At the r2SCAN+rVV10 level, amorphous Al45Sr27Si23Ba5 oxynitride with 32% N (remark: a learned potential made the glass) shows an average BEC of Al of 2.51 e, an average BEC of Ba of 2.64 e, an average BEC of N of -2.26 e, an average BEC of O of -1.97 e, an average BEC of Si of 2.91 e and an average BEC of Sr of 2.46 e.
At the r2SCAN+rVV10 level, amorphous silicon barium boron oxide (Ba/(Si+Ba+B) = 0.15, B/(Si+Ba+B) = 0.11) (remark: a learned potential made the glass) shows an average BEC of B of 2.21 e, an average BEC of Ba of 2.55 e, an average BEC of O of -1.68 e and an average BEC of Si of 3.22 e.
At the r2SCAN+rVV10 level, amorphous lanthanum tantalum hafnium bismuth oxide (Ta/(La+Ta+Hf+Bi) = 0.19, Hf/(La+Ta+Hf+Bi) = 0.17, Bi/(La+Ta+Hf+Bi) = 0.14) (remark: a learned potential made the glass) shows an average BEC of Bi of 3.81 e, an average BEC of Hf of 4.78 e, an average BEC of La of 4.25 e, an average BEC of O of -2.56 e and an average BEC of Ta of 5.68 e.
At the r2SCAN+rVV10 level, a-Te-Ga-Sb (26 at.% Ga and 20 at.% Sb, balance Te) (remark: a learned potential made the glass) shows an average BEC of Ga of 2.44 e, an average BEC of Sb of 1.92 e and an average BEC of Te of -1.91 e.
At the r2SCAN+rVV10 level, amorphous zirconium aluminum oxide (Al/(Zr+Al) = 0.33) (remark: a learned potential made the glass) shows an average BEC of Al of 2.99 e, an average BEC of O of -2.36 e and an average BEC of Zr of 5.01 e.
According to r2SCAN+rVV10, a-Al-Sc-O (cation ratio Al:Sc = 50:50) (remark: a learned potential made the glass) has an average BEC of Al of 2.85 e, an average BEC of O of -2.14 e and an average BEC of Sc of 3.58 e.
According to r2SCAN+rVV10, amorphous gallium silicon tungsten oxide (Si/(Ga+Si+W) = 0.29, W/(Ga+Si+W) = 0.2) (remark: a learned potential made the glass) has an average BEC of Ga of 2.95 e, an average BEC of O of -1.74 e, an average BEC of Si of 3.33 e and an average BEC of W of 4.54 e.
At the r2SCAN+rVV10 level, amorphous Ge21Te50Se29 (remark: a learned potential made the glass) shows an average BEC of Ge of 2.38 e, an average BEC of Se of -1.51 e and an average BEC of Te of -0.12 e.
At the r2SCAN+rVV10 level, a-Te-Ge-Se-Sb (31 at.% Ge, 30 at.% Se and 7 at.% Sb, balance Te) (remark: a learned potential made the glass) shows an average BEC of Ge of 2.25 e, an average BEC of Sb of 2.63 e, an average BEC of Se of -1.81 e and an average BEC of Te of -1.08 e.
According to r2SCAN+rVV10, a-AlHfON (29.1 at.% Al, 10.8 at.% Hf, 49.9 at.% O and 10.2 at.% N) (remark: a learned potential made the glass) has an average BEC of Al of 2.82 e, an average BEC of Hf of 4.49 e, an average BEC of N of -2.48 e and an average BEC of O of -2.11 e.
At the r2SCAN+rVV10 level, amorphous hafnium magnesium zirconium oxide (Mg/(Hf+Mg+Zr) = 0.28, Zr/(Hf+Mg+Zr) = 0.22) (remark: a learned potential made the glass) shows an average BEC of Hf of 4.84 e, an average BEC of Mg of 2.16 e, an average BEC of O of -2.39 e and an average BEC of Zr of 4.91 e.
According to r2SCAN+rVV10, a-SiON (35.4 at.% Si, 52.3 at.% O and 12.3 at.% N) (remark: a learned potential made the glass) has an average BEC of N of -1.97 e, an average BEC of O of -1.70 e and an average BEC of Si of 3.19 e.
At the r2SCAN+rVV10 level, a-Te26.7O60Li13.3 (remark: a learned potential made the glass) shows an average BEC of Li of 1.15 e, an average BEC of O of -2.01 e and an average BEC of Te of 3.96 e.
According to r2SCAN+rVV10, amorphous aluminum barium oxide (Ba/(Al+Ba) = 0.47) (remark: a learned potential made the glass) has an average BEC of Al of 2.48 e, an average BEC of Ba of 2.60 e and an average BEC of O of -2.00 e.
According to r2SCAN+rVV10, a-AlHfON (23.3 at.% Al, 18.3 at.% Hf, 32.1 at.% O and 26.3 at.% N) (remark: a learned potential made the glass) has an average BEC of Al of 2.85 e, an average BEC of Hf of 4.53 e, an average BEC of N of -2.84 e and an average BEC of O of -2.35 e.
At the r2SCAN+rVV10 level, amorphous B52Si22Al16Zn10 oxide (remark: a learned potential made the glass) shows an average BEC of Al of 2.76 e, an average BEC of B of 2.20 e, an average BEC of O of -1.60 e, an average BEC of Si of 3.25 e and an average BEC of Zn of 2.04 e.